DFT results

Calculations on Sc2PtSi (Amm2, orthorhombic) with r²SCAN yield a volume of the conventional unit cell of 148.7 Å³ and a number of atoms in the cell of 8. Calculations on SrCaPt3Cu (R3m) with PET-OMat-S (machine-learned potential) yield a conventional cell volume (hexagonal axes) of 345.6 Å³ and a number of atoms in the cell of 18. Calculations on Fe3Ni (R-3m, rhombohedral) with r²SCAN yield a cell volume V (hexagonal axes, Z = 3) of 138.1 Å³ and a volume per atom of 11.51 Å³. Calculations on Ni2HfTe3 (P21/m, monoclinic) with r2SCAN+rVV10 yield a unit-cell volume of 285.2 Å³, a number of formula units Z of 2 and a volume per atom of 23.77 Å³. With PBEsol, we obtain for Pb12S10TeSe (C2/m) a cell volume (Z = 2) of 1278 Å³. With PBE, we obtain for ZrNbN2 (P-6m2, hexagonal) a volume of the unit cell (4 atoms) of 45.14 Å³. With PBEsol, we obtain for In3P2As (Imm2, orthorhombic) a unit cell volume (12 atoms) of 315.7 Å³ and a volume per atom of 26.30 Å³. Calculations on LiNaCo2O4 (C2/m, monoclinic) with RPBE yield a volume of the conventional unit cell of 149.6 Å³ and a number of formula units Z of 2. Calculations on Zr2InB (P63/mmc, hexagonal) with LDA yield a conventional cell volume of 150.1 Å³ and a number of formula units Z of 2. Calculations on Cs3AuSi4 (Pmmn, orthorhombic) with r²SCAN yield a cell volume of 567.4 Å³ and a number of atoms in the cell of 16. With r²SCAN, we obtain for Fe2Co2Ga (R-3m, rhombohedral) a conventional cell volume (hexagonal axes) of 175.5 Å³, a number of formula units Z of 3 and a volume per atom of 11.70 Å³. With PET-OMat-S (machine-learned potential), we obtain for Cd2AlNbS6 (R3, rhombohedral) a conventional cell volume (hexagonal axes, Z = 3) of 657.4 Å³. With r²SCAN, we obtain for Rh2SnAs (P21/c, monoclinic) a unit-cell volume (16 atoms) of 269.9 Å³. Calculations on Pb4Te3Se (Pm-3m) with PBEsol yield a unit cell volume (8 atoms) of 256.1 Å³ and a volume per atom of 32.02 Å³. Calculations on pyrite iron(II) disulfide with HSE06+D3 yield a unit cell volume (Z = 4) of 153.1 Å³. With BEEF-vdW, we obtain for Pt3InSn5 (Imm2) a unit cell volume (18 atoms) of 428.9 Å³. With PET-OMat-S (machine-learned potential), we obtain for HgPbS2 (P4/mmm, tetragonal) a unit cell volume (4 atoms) of 97.91 Å³. With r²SCAN, we obtain for Pd3Ge4 (R-3m, rhombohedral) a volume of the conventional unit cell (hexagonal axes) of 365.3 Å³ and a number of formula units Z of 3. With r²SCAN, we obtain for Cu24Al7Te (Pm-3m, cubic) a conventional cell volume of 397.4 Å³ and a number of atoms in the cell of 32. Calculations on CdZn3S3Te (Cm) with Stillinger-Weber (force field) yield a volume of the conventional unit cell (16 atoms) of 369.9 Å³. With HISS+SOC, we obtain for LaNi3Cu2 (P6/mmm, hexagonal) a volume of the conventional unit cell (Z = 1) of 87.48 Å³. With r2SCAN+rVV10, we obtain for CsInSiO4 (Pna21, orthorhombic) a volume of the conventional unit cell of 507.1 Å³ and a number of atoms in the cell of 28. With LDA, we obtain for MoNi3 (Pmmn, orthorhombic) a conventional cell volume (Z = 2) of 89.20 Å³ and a volume per atom of 11.15 Å³. With r2SCAN+U, we obtain for YNiCoO4 (P-1, triclinic) a unit cell volume of 632.2 Å³ and a number of formula units Z of 8.